compound	symmetry	theory	range-separation parameter μ [Å⁻¹]
omeiite (OsAs2)	Pnnm	a fit to the RPA's screening (on r2SCAN's bands)	1.42
NaBaAs	P4/nmm, No. 129	a fit to the RPA's screening (on r2SCAN's bands)	1.11
NaAlTe2	Pna21, No. 33	a fit to the RPA's screening (on r2SCAN's bands)	1.10
Hg2Cd3S4Cl2	Cm, No. 8	a fit to the RPA's screening (on r2SCAN's bands)	1.20
Sr3Ca3P2Cl6	I213, No. 199	a fit to the RPA's screening (on r2SCAN's bands)	1.20
LiAgI2	P4/nmm, No. 129	a fit to the RPA's screening (on r2SCAN's bands)	1.20
TlCaI3	Cmcm, No. 63	a fit to the RPA's screening (on r2SCAN's bands)	1.16
CaAlSnN3	R3m	a fit to the RPA's screening (on r2SCAN's bands)	1.40
MgZnBe2Se4	I-4, No. 82	a fit to the RPA's screening (on r2SCAN's bands)	1.22
Si3O5F2	Ama2	a fit to the RPA's screening (on r2SCAN's bands)	1.24
TlInBr2	Pmmn, No. 59	a fit to the RPA's screening (on r2SCAN's bands)	1.14
Sr3PBr3	Pm-3m, No. 221	a fit to the RPA's screening (on r2SCAN's bands)	1.16